Simulation summary

Compound & Symmetry & Functional & Remark & Result \\
\hline
wurtzite-stannite CZSiS & - & r2SCAN + SOC & - & undoped conductivity over relaxation time (900 K) 8.9e-05 ×10¹⁸ per Ω m s \\
cooperite (platinous sulfide) & - & HSE06 + SOC & - & undoped conductivity over relaxation time (a, 900 K) 0.0011 ×10¹⁸ per Ω m s; undoped conductivity over relaxation time (c, 900 K) 0.0013 ×10¹⁸ per Ω m s \\
CdIn2GeAs4 & I-42m, #121 & r2SCAN + SOC & The undoped crystal's own electrons and holes change the coefficient by 10 μV/K or more up to 10¹⁸ per cm³ at 300 K, up to 10¹⁹ at 600 K and up to 10¹⁹ at 900 K, and the second set's often at heavier doping and lower temperature too. Those values, of which some even have their sign reversed, hang on the gap, and on giving electrons and holes the same relaxation time. r2SCAN usually makes a gap too narrow. HSE06 gives these bands a gap of 0.44 eV & undoped conductivity over relaxation time (300 K) 0.11 ×10¹⁸ per Ω m s; undoped conductivity over relaxation time (600 K) 0.59 ×10¹⁸ per Ω m s; undoped conductivity over relaxation time (900 K) 1.4 ×10¹⁸ per Ω m s \\
Cu3NbTe3S & R3m, #160 & r2SCAN + SOC & The undoped crystal's own electrons and holes change the coefficient by 10 μV/K or more up to 10¹⁸ per cm³ at 900 K, and the second set's often at heavier doping and lower temperature too. Those values hang on the gap, and on giving electrons and holes the same relaxation time. r2SCAN usually makes a gap too narrow. HSE06 gives these bands a gap of 1.39 eV & undoped conductivity over relaxation time (600 K) 0.00052 ×10¹⁸ per Ω m s; undoped conductivity over relaxation time (900 K) 0.021 ×10¹⁸ per Ω m s \\
Bi3ScO7 & C2221 & HSE06 + SOC & - & undoped conductivity over relaxation time (300 K) 0.26 ×10¹⁸ per Ω m s; undoped conductivity over relaxation time (600 K) 2.2 ×10¹⁸ per Ω m s; undoped conductivity over relaxation time (900 K) 5.6 ×10¹⁸ per Ω m s \\
1T-zirconium disulphide & P-3m1, #164 & HSE06 + SOC & - & undoped conductivity over relaxation time (a, 900 K) 0.00063 ×10¹⁸ per Ω m s; undoped conductivity over relaxation time (c, 900 K) 0.00068 ×10¹⁸ per Ω m s \\
BiSnBS4 & P21, #4 & HSE06 + SOC & - & undoped conductivity over relaxation time (900 K) 0.00012 ×10¹⁸ per Ω m s \\
AgInHfS4 & Imma & HSE06 + SOC & - & undoped conductivity over relaxation time (a, 900 K) 0.00045 ×10¹⁸ per Ω m s; undoped conductivity over relaxation time (b, 900 K) 0.00045 ×10¹⁸ per Ω m s; undoped conductivity over relaxation time (c, 900 K) 0.00042 ×10¹⁸ per Ω m s \\
HgGeS & P3m1, #156 & r2SCAN + SOC & The undoped crystal's own electrons and holes change the coefficient by 10 μV/K or more up to 10¹⁸ per cm³ at 600 K and up to 10¹⁹ at 900 K, and the second set's often at heavier doping and lower temperature too. Those values hang on the gap, and on giving electrons and holes the same relaxation time. r2SCAN usually makes a gap too narrow. HSE06 gives these bands a gap of 0.94 eV & undoped conductivity over relaxation time (a, 600 K) 0.012 ×10¹⁸ per Ω m s; undoped conductivity over relaxation time (a, 900 K) 0.23 ×10¹⁸ per Ω m s; undoped conductivity over relaxation time (c, 600 K) 0.016 ×10¹⁸ per Ω m s; undoped conductivity over relaxation time (c, 900 K) 0.30 ×10¹⁸ per Ω m s \\
AgPdAuF6 & P42nm & r2SCAN + SOC & The undoped crystal's own electrons and holes change the coefficient by 10 μV/K or more up to 10¹⁸ per cm³ at 300 K, up to 10²⁰ at 600 K and up to 10²¹ at 900 K, and the second set's often at heavier doping and lower temperature too. Those values, of which some even have their sign reversed, hang on the gap, and on giving electrons and holes the same relaxation time. r2SCAN usually makes a gap too narrow. HSE06 gives these bands a gap of 1.04 eV; The holes are so heavy that they may hop rather than move in bands, which the calculation assumes & undoped conductivity over relaxation time (300 K) 0.00082 ×10¹⁸ per Ω m s; undoped conductivity over relaxation time (600 K) 0.18 ×10¹⁸ per Ω m s; undoped conductivity over relaxation time (900 K) 1.2 ×10¹⁸ per Ω m s \\
PbSb2Te4 & R-3m, #166 & r2SCAN + SOC & The undoped crystal's own electrons and holes change the coefficient by 10 μV/K or more up to 10¹⁸ per cm³ at 300 K, up to 10¹⁹ at 600 K and up to 10²⁰ at 900 K, and the second set's often at heavier doping and lower temperature too. Those values hang on the gap, and on giving electrons and holes the same relaxation time. r2SCAN usually makes a gap too narrow. HSE06 gives these bands a gap of 0.12 eV & undoped conductivity over relaxation time (a, 300 K) 0.35 ×10¹⁸ per Ω m s; undoped conductivity over relaxation time (a, 600 K) 1.7 ×10¹⁸ per Ω m s; undoped conductivity over relaxation time (a, 900 K) 4.2 ×10¹⁸ per Ω m s; undoped conductivity over relaxation time (c, 300 K) 0.036 ×10¹⁸ per Ω m s; undoped conductivity over relaxation time (c, 600 K) 0.23 ×10¹⁸ per Ω m s; undoped conductivity over relaxation time (c, 900 K) 0.96 ×10¹⁸ per Ω m s \\
2H-tungsten(IV) sulfide & P63/mmc, #194 & HSE06 + SOC & - & undoped conductivity over relaxation time (a, 900 K) 0.00070 ×10¹⁸ per Ω m s; undoped conductivity over relaxation time (c, 900 K) 0.00049 ×10¹⁸ per Ω m s \\
Dy2CdGe2 & P4/mbm, #127 & r2SCAN + SOC & The undoped crystal's own electrons and holes change the coefficient by 10 μV/K or more up to 10²¹ per cm³ at 300 K, up to 10²¹ at 600 K and up to 10²¹ at 900 K, and the second set's often at heavier doping and lower temperature too. Those values hang on the overlap, and on giving electrons and holes the same relaxation time. r2SCAN can close a real gap. In the DFT code and without spin-orbit coupling, HSE06 gives these bands no gap & undoped conductivity over relaxation time (300 K) 180 ×10¹⁸ per Ω m s; undoped conductivity over relaxation time (600 K) 180 ×10¹⁸ per Ω m s; undoped conductivity over relaxation time (900 K) 170 ×10¹⁸ per Ω m s \\
SrAl2Ge2 & P-3m1 & r2SCAN + SOC & The undoped crystal's own electrons and holes change the coefficient by 10 μV/K or more up to 10²⁰ per cm³ at 300 K, up to 10²⁰ at 600 K and up to 10²⁰ at 900 K, and the second set's often at heavier doping and lower temperature too. Those values, of which some even have their sign reversed, hang on the overlap, and on giving electrons and holes the same relaxation time. r2SCAN can close a real gap. HSE06 gives these bands no gap & undoped conductivity over relaxation time (300 K) 13 ×10¹⁸ per Ω m s; undoped conductivity over relaxation time (600 K) 18 ×10¹⁸ per Ω m s; undoped conductivity over relaxation time (900 K) 24 ×10¹⁸ per Ω m s \\
IrSbSe4 & C2/m, #12 & HSE06 + SOC & - & undoped conductivity over relaxation time (best conducting, 600 K) 0.0018 ×10¹⁸ per Ω m s; undoped conductivity over relaxation time (best conducting, 900 K) 0.067 ×10¹⁸ per Ω m s; undoped conductivity over relaxation time (second, 600 K) 0.00057 ×10¹⁸ per Ω m s; undoped conductivity over relaxation time (second, 900 K) 0.028 ×10¹⁸ per Ω m s; undoped conductivity over relaxation time (third, 600 K) 0.00056 ×10¹⁸ per Ω m s; undoped conductivity over relaxation time (third, 900 K) 0.024 ×10¹⁸ per Ω m s \\
Bi3InO7 & C2221 & r2SCAN + SOC & The undoped crystal's own electrons and holes change the coefficient by 10 μV/K or more up to 10¹⁹ per cm³ at 300 K, up to 10²⁰ at 600 K and up to 10²¹ at 900 K, and the second set's often at heavier doping and lower temperature too. Those values, of which some even have their sign reversed, hang on the gap, and on giving electrons and holes the same relaxation time. r2SCAN usually makes a gap too narrow. HSE06 gives these bands a gap of 0.39 eV & undoped conductivity over relaxation time (a, 300 K) 0.17 ×10¹⁸ per Ω m s; undoped conductivity over relaxation time (a, 600 K) 3.7 ×10¹⁸ per Ω m s; undoped conductivity over relaxation time (a, 900 K) 10 ×10¹⁸ per Ω m s; undoped conductivity over relaxation time (b, 300 K) 0.033 ×10¹⁸ per Ω m s; undoped conductivity over relaxation time (b, 600 K) 0.61 ×10¹⁸ per Ω m s; undoped conductivity over relaxation time (b, 900 K) 1.6 ×10¹⁸ per Ω m s \\
In2Te2S & Imm2, #44 & r2SCAN + SOC & - & undoped conductivity over relaxation time (900 K) 0.0014 ×10¹⁸ per Ω m s \\
Bi2MgS4 & C2/m & r2SCAN + SOC & - & undoped conductivity over relaxation time (900 K) 0.0012 ×10¹⁸ per Ω m s \\
niobium diphosphide & C2/m, #12 & r2SCAN + SOC & The undoped crystal's own electrons and holes change the coefficient by 10 μV/K or more up to 10²⁰ per cm³ at 300 K, up to 10²¹ at 600 K and up to 10²¹ at 900 K, and the second set's often at heavier doping and lower temperature too. Those values, of which some even have their sign reversed, hang on the overlap, and on giving electrons and holes the same relaxation time. r2SCAN can close a real gap. HSE06 gives these bands no gap & undoped conductivity over relaxation time (best conducting, 300 K) 41 ×10¹⁸ per Ω m s; undoped conductivity over relaxation time (best conducting, 600 K) 47 ×10¹⁸ per Ω m s; undoped conductivity over relaxation time (best conducting, 900 K) 57 ×10¹⁸ per Ω m s; undoped conductivity over relaxation time (second, 300 K) 14 ×10¹⁸ per Ω m s; undoped conductivity over relaxation time (second, 600 K) 17 ×10¹⁸ per Ω m s; undoped conductivity over relaxation time (second, 900 K) 25 ×10¹⁸ per Ω m s \\
Cu2InBS4 & I-4 & r2SCAN + SOC & - & undoped conductivity over relaxation time (900 K) 0.0010 ×10¹⁸ per Ω m s \\
Pd3S & Cmcm, #63 & r2SCAN + SOC & The undoped crystal's own electrons and holes change the coefficient by 10 μV/K or more up to 10²¹ per cm³ at 300 K, up to 10²¹ at 600 K and up to 10²¹ at 900 K, and the second set's often at heavier doping and lower temperature too. Those values, of which some even have their sign reversed, hang on the overlap, and on giving electrons and holes the same relaxation time. r2SCAN can close a real gap. HSE06 gives these bands no gap & undoped conductivity over relaxation time (300 K) 140 ×10¹⁸ per Ω m s; undoped conductivity over relaxation time (600 K) 150 ×10¹⁸ per Ω m s; undoped conductivity over relaxation time (900 K) 160 ×10¹⁸ per Ω m s \\
ZnGeSe2 & P3m1, #156 & r2SCAN + SOC & - & undoped conductivity over relaxation time (600 K) 4.4e-05 ×10¹⁸ per Ω m s; undoped conductivity over relaxation time (900 K) 0.0054 ×10¹⁸ per Ω m s \\
RhTeCl & C2/m, #12 & r2SCAN + SOC & The undoped crystal's own electrons and holes change the coefficient by 10 μV/K or more up to 10¹⁸ per cm³ at 600 K and up to 10¹⁹ at 900 K, and the second set's often at heavier doping and lower temperature too. Those values, of which some even have their sign reversed, hang on the gap, and on giving electrons and holes the same relaxation time. r2SCAN usually makes a gap too narrow. HSE06 gives these bands a gap of 1.63 eV & undoped conductivity over relaxation time (best conducting, 600 K) 0.0033 ×10¹⁸ per Ω m s; undoped conductivity over relaxation time (best conducting, 900 K) 0.11 ×10¹⁸ per Ω m s; undoped conductivity over relaxation time (second, 600 K) 0.0030 ×10¹⁸ per Ω m s; undoped conductivity over relaxation time (second, 900 K) 0.096 ×10¹⁸ per Ω m s; undoped conductivity over relaxation time (third, 600 K) 0.0025 ×10¹⁸ per Ω m s; undoped conductivity over relaxation time (third, 900 K) 0.080 ×10¹⁸ per Ω m s \\
Na5GaGe2 & P21/m & r2SCAN + SOC & The undoped crystal's own electrons and holes change the coefficient by 10 μV/K or more up to 10¹⁹ per cm³ at 600 K and up to 10²⁰ at 900 K, and the second set's often at heavier doping and lower temperature too. Those values, of which some even have their sign reversed, hang on the gap, and on giving electrons and holes the same relaxation time. r2SCAN usually makes a gap too narrow. HSE06 gives these bands a gap of 0.38 eV & undoped conductivity over relaxation time (third, 300 K) 0.00053 ×10¹⁸ per Ω m s; undoped conductivity over relaxation time (third, 600 K) 0.083 ×10¹⁸ per Ω m s; undoped conductivity over relaxation time (third, 900 K) 0.56 ×10¹⁸ per Ω m s \\